Simulation summary

| Compound | Space group | Functional | Result |
|---|---|---|---|
| LaPd₄Au | F4̄3m | r2SCAN meta-GGA | E_form -0.62 eV per atom |
| TiNiRhPt | Pmmm | r²SCAN + SOC | MCA constant 0.65 MJ/m³; E_MAE 0.22 meV per magnetic atom; total spin magnetisation (μ₀M_spin) 0.15 T |